BrFSn [P4/nmm]
functional: PET-OMAD-S (machine-learned potential)
volume of the conventional unit cell: 125.1 Å³
number of atoms in the cell: 6
volume per atom: 20.85 Å³

Be15Nb6Ni8 [Fm-3m]
functional: PBE
conventional cell volume: 1227 Å³
number of formula units Z: 4

As6Ba5Ti2 [Pbam]
functional: r²SCAN+rVV10
cell volume (Z = 2): 827.3 Å³
volume per atom: 31.82 Å³

ScAl3N4 [P3m1]
functional: LDA
volume of the unit cell: 88.32 Å³
number of atoms in the cell: 8

Al4HfIr5 [P4/mmm]
functional: PBEsol
unit cell volume (Z = 1): 140.6 Å³

AlGaS4Sr [P4/nbm]
functional: HSE06
conventional cell volume: 334.3 Å³
number of atoms in the cell: 14

Se4Tl2Zn [I-4]
functional: PBEsol
volume of the conventional unit cell: 380.8 Å³
number of atoms in the cell: 14

Cd2S2SeSn [Imm2]
functional: LDA
cell volume V: 257.2 Å³
number of atoms in the cell: 12
volume per atom: 21.43 Å³